Computed values

According to DFT-PBEsol, K2PbSnIBr5 (space group Pmmm) has a cell volume V of 402.6 Å³ and a number of formula units Z of 1.

According to DFT-r2SCAN, Hf4ZnC2N (space group R-3m) has a cell volume V (hexagonal axes) of 334.3 Å³ and a number of atoms in the cell of 24.